First-principles data

A15 Nb3Al [Pm-3n, No. 223] by revPBE => Nb spin moment 0.00 Bohr magnetons